With r²SCAN, of the electrons alone, at long wavelengths, we obtain for Sr(ClO3)2 in Fdd2 an optical birefringence of 0.059 and an index of refraction (n) of 1.614.
Calculations on AlGa₂P₃ in Cmc2₁, No. 36 with hybrid DFT (HSE06) yield a computed lowest direct bandgap of 2.51 eV.